BiCl₉Na₃Sb (P3m1, No. 156)
functional: PET-MAD-S 1.6 (machine-learned potential)
unit cell volume (Z = 1): 476.1 Å³
volume per atom: 34.01 Å³

Hg5Se2Te3 (Cm)
functional: DFT (r2SCAN)
unit cell volume: 662.2 Å³
number of atoms in the cell: 20

O₃PbTi (R3m, No. 160)
functional: DFT-LDA
volume of the unit cell (hexagonal axes, Z = 3): 179.3 Å³

BaCuPSe₄ (I4̄, No. 82)
functional: SevenNet-l3i5 (machine-learned potential)
cell volume V (14 atoms): 429.0 Å³

CoMnNbTl (F4̄3m, No. 216)
functional: DFT (PBEsol)
remark: not the ground state
volume of the conventional unit cell: 237.2 Å³
number of formula units Z: 4
volume per atom: 14.83 Å³

cubic CZr
functional: DFT (PBEsol)
unit cell volume (8 atoms): 102.0 Å³

In4Ga3P6As (Cm)
functional: DFT (PBEsol)
cell volume V: 654.5 Å³
number of atoms in the cell: 28

Pb2P2O7 (C2/m)
functional: DFT (PBE)
volume of the conventional unit cell (Z = 2): 345.0 Å³